1. ZnNbN in Cm: r2SCAN meta-GGA magnetic moment 0.00 μB per atom
2. AgZn3InS5 in P1, (021) surface, ending in AgZn3InS5 over S and, on the other side, ending in AgZn3InS4 over S: r2SCAN meta-GGA mean surface energy 0.46 J/m², filled surface states above valence top 0.25 eV, mean tensile surface stress averaged over directions 0.1 N/m
3. tetragonal FeMnV$_6$ in P4/mmm: r2SCAN meta-GGA states at the Fermi level per eV per atom of its element (V 3d) 0.75, states at the Fermi level per eV per atom of its element (Mn 3d) 0.37, states at the Fermi level per eV per atom of its element (Fe 3d) 0.42
4. monoclinic niobium tetrabromide in C2/m: r2SCAN+rVV10 elastic constant (C11) 30.5 GPa, elastic constant (C12) 8.0 GPa, elastic constant (C13) 5.1 GPa, elastic constant (C22) 81.5 GPa, elastic constant (C23) 8.1 GPa, elastic constant (C33) 31.6 GPa
5. orthorhombic zinc gallate in Imma: r2SCAN meta-GGA mean Bader charge (Zn) 1.37 e, mean Bader charge (Ga) 1.97 e, mean Bader charge (O) -1.33 e
6. Y5AuGa2 in I4/mcm: r2SCAN meta-GGA width of hyperbolic range 0.00 eV, mean interband ε2 from 800 to 2500 nm 39
7. hexagonal BaNiO₃(101̄0) on trigonal GeO₂(101̄0): r2SCAN+rVV10 with HSE06 band edges valence offset (film less substrate) 0.675 eV, conduction offset (film less substrate) -1.56 eV
8. Ba2ZnS2F2 in P-4m2: r2SCAN meta-GGA electrons per atom (filled shells, F 2p) 5.8, band centre from the valence band top (filled shells, F 2p) -4.18 eV
9. SrLaAu2P2 in P-3m1, on the lattice of SrLaPt2P2: r2SCAN meta-GGA lowest optical phonon at the zone centre (negative if imaginary) 56.87 cm⁻¹
10. cubic CaRb$_2$GeI$_6$ in Fm$\bar{3}$m: r2SCAN+rVV10 nearest neighbours (Ge–I) 2.94 Å, nearest neighbours (Ca–I) 3.05 Å, nearest neighbours (Rb–I) 4.24 Å
11. Li3Ni(BO3)2 in P-1: HSE06 hybrid DFT sizes of the largest moments within atomic spheres (Ni) 2.01 μB, sizes of the largest moments within atomic spheres (O) 0.15 μB
12. cubic antiperovskite potassium auride oxide: r2SCAN with spin–orbit coupling (remark: The undoped crystal's own electrons and holes change the coefficient by 10 μV/K or more up to 10¹⁹ per cm³ at 600 K and up to 10²⁰ at 900 K, and the second set's often at heavier doping and lower temperature too. Those values, of which some even have their sign reversed, hang on the gap, and on giving electrons and holes the same relaxation time. r2SCAN usually makes a gap too narrow. HSE06 gives these bands a gap of 1.39 eV) undoped conductivity over relaxation time (600 K) 0.059 ×10¹⁸ per Ω m s, undoped conductivity over relaxation time (900 K) 0.76 ×10¹⁸ per Ω m s
13. zinc blende manganese selenide: HSE06 hybrid DFT electronic permittivity 5.39, refractive index 2.32, birefringence 0.000, reflectance below the gap 0.158, electronic polarisability 7.06 Å³ per formula unit; vs measured: MnSe (Fm-3m): refractive index 2.83 (long-wavelength limit, n infinity); MnSe (α, Fm-3m): electronic permittivity 8 (between 0.1 and 1.0 eV, infrared reflectivity dispersion analysis)
14. zinc telluride, F-on-Te substitution, under the most favorable growth conditions for the defect: r2SCAN+rVV10 with HSE06 band edges formation energy with Fermi level in mid gap 1.96 eV
15. monoclinic Cd$_2$Br$_3$F in C2/m: r2SCAN+rVV10 (remark: without LO-TO splitting) highest zone-center phonon 327 cm⁻¹
16. monoclinic Bi$_2$Rh$_3$S$_2$ in C2/m: r2SCAN meta-GGA formation energy -0.42 eV per atom
17. ILuO<sub>4</sub>Sb<sub>2</sub> in P4/mmm, tetragonal: r2SCAN meta-GGA electrons per atom (filled shells, Sb 5p) 1.5, band centre from the valence band top (filled shells, Sb 5p) -4.68 eV, electrons per atom (filled shells, O 2p) 5.0, band centre from the valence band top (filled shells, O 2p) -4.25 eV, electrons per atom (filled shells, I 5p) 5.4, band centre from the valence band top (filled shells, I 5p) -1.79 eV
18. tetragonal SRO in I4/mcm, +2% uniaxial deformation along [001], cell otherwise fixed: DFT (PBEsol) lowest optical phonon at the zone centre (negative if imaginary) -72.74 cm⁻¹
19. tetragonal Nb$_4$Sr$_2$Li$_2$O$_{13}$ in I4/mmm: HSE06 hybrid DFT computed least direct gap 3.52 eV, computed band gap with spin-orbit coupling 2.91 eV
20. SbP2 in C2/m: r2SCAN+rVV10 computed band gap with spin-orbit coupling 0.00 eV
21. Zn2VO4 in Imma: HSE06 (on a learned potential's structures, which DFT didn't relax again where its forces were small, with any size correction from that potential's own relaxations, and in HSE06's lattice) (remark: here with no correction for the supercell's size) migration barrier for O by vacancies in all three directions, by HSE06 1.28 eV
22. Ga2O3, Al migration by the vacancy mechanism, β-phase, on Ga's site, paired with a vacancy of Ga, charge -3: HSE06 hybrid DFT (remark: r2SCAN's barrier changed by -0.31 eV from the smaller supercell to the larger, so it may not be converged in the cell's size; r2SCAN's value in the smaller cell, where this and the later corrections are taken, differs from the larger cell's by 0.31 eV; this method missed its lab check) migration barrier (along [0 1 0]) 2.27 eV
23. PtS in P42/mmc, electrons: PBEsol on HSE06 bands with spin–orbit coupling (remark: Along at least one direction, the mobility isn't converged) conductivity mass at 300 K (a) 0.48 m_e, conductivity mass at 300 K (c) 0.24 m_e
24. YPt$_3$(110) on top of Cu$_3$TaTe$_4$(110), coincidence cell 2: r2SCAN+rVV10 with HSE06 band edges (remark: this method failed a lab check: a barrier's change between two metals on one substrate) electron barrier 0.727 eV, hole barrier 0.905 eV
25. Rh3VS4 in P-43m: r2SCAN meta-GGA density 4.97 g/cm³
26. monoclinic molybdenum ditelluride in P2$_1$/m, at 0.5 GPa: optPBE-vdW density of states within about 0.4 eV of the Fermi level 0.375 states/eV per atom
27. rhombohedral Be$_2$BaK$_2$H$_8$ in R$\bar{3}$m: r2SCAN meta-GGA r2SCAN gap without the coupling 4.51 eV
28. monoclinic Al$_7$Ga$_4$Mg$_3$ in C2/m: r2SCAN meta-GGA states at the Fermi level 0.30 per eV per atom
29. orthorhombic Ag$_3$Cl$_3$F in Cmcm: HSE06 hybrid DFT computed band gap 0.00 eV
30. orthorhombic CrVO4 in Cmcm: HSE06 hybrid DFT computed least direct gap 4.02 eV
31. tetragonal V$_3$O$_4$ in I4/mmm, cell parameters taken from Ti$_3$O$_4$: r2SCAN meta-GGA (remark: doubtful: the cells may be in different spin or electronic states, so their differences needn't come from the stated change) magnetic moment 0.97 μB per atom
32. rhombohedral uranium antimonide in R$\bar{3}$m: r2SCAN+rVV10 mean Bader basin volume (U) 24.6 Å³, mean Bader basin volume (Sb) 37.4 Å³